Formula, Space group, Theory, Result
Ca3Ni2Rh2As4, P-3m1, r²SCAN, ε_2 at 3 eV excluding the intraband (Drude) term 6.1; ε_2 at 5 eV excluding the intraband (Drude) term 5.8
CaGa2Sb2, R-3m, r²SCAN+rVV10, ε_2 at 3 eV excluding the intraband (Drude) term 19; ε_2 at 5 eV excluding the intraband (Drude) term 9.1
hexagonal Rh2SbTe2, P6_3/mmc, r²SCAN+rVV10, ε_2 at 3 eV excluding the intraband (Drude) term 13; ε_2 at 5 eV excluding the intraband (Drude) term 6.1
rhombohedral Ag3Pt3Te8, R-3m, r²SCAN+rVV10, ε_2 at 0.5 eV excluding the intraband (Drude) term 22; ε_2 at 0.75 eV excluding the intraband (Drude) term 24; ε_2 at 1 eV excluding the intraband (Drude) term 16; ε_2 at 1.25 eV excluding the intraband (Drude) term 17; ε_2 at 1.5 eV excluding the intraband (Drude) term 15; ε_2 at 2 eV excluding the intraband (Drude) term 15